First-principles data

- PtSn2S4Se2 (P3m1): HSE06+D3(BJ) formation energy -0.53 eV per atom
- Sc4AsTe3 (Cmmm): DFT (r2SCAN) formation energy -1.41 eV per atom